{"compound": "Ba2YScS5", "space_group": "Cmc21", "system": "electrons", "method": "r²SCAN with spin–orbit coupling", "Seebeck coefficient at 300 K (doping 1e+18 per cm³) [μV/K]": -428, "Seebeck coefficient at 300 K (doping 1e+19 per cm³) [μV/K]": -236, "Seebeck coefficient at 300 K (doping 1e+20 per cm³) [μV/K]": -84}
{"compound": "Ba2LiSi3", "space_group": "Fddd, No. 70", "system": "p-type transport", "method": "r²SCAN with spin–orbit coupling", "remark": "The undoped crystal's own electrons and holes change the coefficient by 10 μV/K or more up to 10¹⁹ per cm³ at 300 K, up to 10²⁰ at 600 K and up to 10²¹ at 900 K, and the second set's often at heavier doping and lower temperature too. Those values, of which some even have their sign reversed, hang on the gap, and on giving electrons and holes the same relaxation time. r2SCAN usually makes a gap too narrow. HSE06 gives these bands a gap of 0.34 eV", "Seebeck coefficient at 300 K (doping 1e+19 per cm³) [μV/K]": 382, "Seebeck coefficient at 300 K (doping 1e+20 per cm³) [μV/K]": 224, "Seebeck coefficient at 300 K (doping 1e+21 per cm³) [μV/K]": 53}
{"compound": "AuLa4LiO8", "space_group": "Cmmm, No. 65", "system": "conduction electrons", "method": "r²SCAN with spin–orbit coupling", "Seebeck coefficient at 300 K (doping 1e+18 per cm³) [μV/K]": -602, "Seebeck coefficient at 300 K (doping 1e+19 per cm³) [μV/K]": -403, "Seebeck coefficient at 300 K (doping 1e+20 per cm³) [μV/K]": -206, "Seebeck coefficient at 300 K (doping 1e+21 per cm³) [μV/K]": -41}
{"compound": "SrBa2S3", "space_group": "P-3m1, No. 164", "system": "p-type transport", "method": "r²SCAN with spin–orbit coupling", "Seebeck coefficient at 300 K (doping 1e+18 per cm³) [μV/K]": 570, "Seebeck coefficient at 300 K (doping 1e+19 per cm³) [μV/K]": 374, "Seebeck coefficient at 300 K (doping 1e+20 per cm³) [μV/K]": 197, "Seebeck coefficient at 300 K (doping 1e+21 per cm³) [μV/K]": 93}
{"compound": "α-CaB2H8", "space_group": "Fddd, No. 70", "system": "conduction electrons", "method": "r²SCAN with spin–orbit coupling", "Seebeck coefficient at 300 K (doping 1e+18 per cm³) [μV/K]": -448, "Seebeck coefficient at 300 K (doping 1e+19 per cm³) [μV/K]": -254, "Seebeck coefficient at 300 K (doping 1e+20 per cm³) [μV/K]": -93, "Seebeck coefficient at 300 K (doping 1e+21 per cm³) [μV/K]": -18}
{"compound": "Rb4H4Te2O10·10H2O", "space_group": "P-1, No. 2", "system": "p-type transport", "method": "HSE06 with spin–orbit coupling", "remark": "The holes are so heavy that they may hop rather than move in bands, which the calculation assumes", "Seebeck coefficient at 300 K (doping 1e+18 per cm³) [μV/K]": 751, "Seebeck coefficient at 300 K (doping 1e+19 per cm³) [μV/K]": 552, "Seebeck coefficient at 300 K (doping 1e+20 per cm³) [μV/K]": 354, "Seebeck coefficient at 300 K (doping 1e+21 per cm³) [μV/K]": 155}
{"compound": "pyroxene-type GaBiO3", "system": "p-type transport", "method": "HSE06 with spin–orbit coupling", "Seebeck coefficient at 300 K (doping 1e+18 per cm³) [μV/K]": 619, "Seebeck coefficient at 300 K (doping 1e+19 per cm³) [μV/K]": 422, "Seebeck coefficient at 300 K (doping 1e+20 per cm³) [μV/K]": 236, "Seebeck coefficient at 300 K (doping 1e+21 per cm³) [μV/K]": 97}
{"compound": "monoclinic As2Se3", "space_group": "P21/c, No. 14", "system": "p-type transport", "method": "HSE06 with spin–orbit coupling", "Seebeck coefficient at 300 K (doping 1e+18 per cm³) [μV/K]": 563, "Seebeck coefficient at 300 K (doping 1e+19 per cm³) [μV/K]": 365, "Seebeck coefficient at 300 K (doping 1e+20 per cm³) [μV/K]": 174, "Seebeck coefficient at 300 K (doping 1e+21 per cm³) [μV/K]": 42}